Computed values

crystal  space group  method  result
Ba4ClSbTe2  #139  r2SCAN+D3(BJ)-ATM  cell volume V (Z = 2) 670.1 Å³
KLaTe2  #166  SCAN+rVV10  conventional cell volume (hexagonal axes, Z = 3) 462.2 Å³